Computed values

DFT (r2SCAN) run on LuFeC₂ (Amm2) finished: E_above_hull = 48 meV/atom, E_coh per atom = 6.32 eV/atom, N(EF) = 0.41 per eV per atom, γ_band = 3.92 mJ/(mol K²), mass density = 9.16 g/cm³
DFT (r2SCAN) run on Y₃Pd₂Ag (Cmmm) finished: E_above_hull = 30 meV/atom, E_coh per atom = 4.60 eV/atom, N(EF) = 0.67 per eV per atom, γ_band = 9.48 mJ/(mol K²), mass density = 7.33 g/cm³